First-principles data

When AcRu2Si2 (I4/mmm) is calculated with r2SCAN meta-GGA, the ħω_p is 3.93 eV, the Fermi-surface rms average of v_F is 6.07 ×10⁵ m/s, the interconnect figure of merit ρλ is 19.8 ×10⁻¹⁶ Ω m², the minimum unscreened plasma frequency is 3.21 eV, the largest principal plasma frequency is 5.07 eV and the best-axis ρλ is 12.1 ×10⁻¹⁶ Ω m². We ran r2SCAN+rVV10 on BaSn4Bi2 (C2/m) and found that its ħω_p is 4.76 eV, its Fermi-surface rms average of v_F is 8.39 ×10⁵ m/s, its interconnect figure of merit ρλ is 19.8 ×10⁻¹⁶ Ω m², its minimum unscreened plasma frequency is 4.56 eV, its largest principal plasma frequency is 5.01 eV and its best-axis ρλ is 17.6 ×10⁻¹⁶ Ω m². When La2Ir3PdGe4 (P-4m2) is calculated with r2SCAN meta-GGA, the ħω_p is 3.81 eV, the Fermi-surface rms average of v_F is 4.09 ×10⁵ m/s, the interconnect figure of merit ρλ is 14.8 ×10⁻¹⁶ Ω m², the minimum unscreened plasma frequency is 1.80 eV, the largest principal plasma frequency is 4.50 eV and the best-axis ρλ is 10.9 ×10⁻¹⁶ Ω m². When Ca4ScSe5 (I4/mmm) is calculated with r2SCAN+rVV10, the ħω_p is 2.20 eV, the Fermi-surface rms average of v_F is 4.57 ×10⁵ m/s, the interconnect figure of merit ρλ is 48.4 ×10⁻¹⁶ Ω m², the minimum unscreened plasma frequency is 0.78 eV, the largest principal plasma frequency is 2.63 eV and the best-axis ρλ is 34.2 ×10⁻¹⁶ Ω m².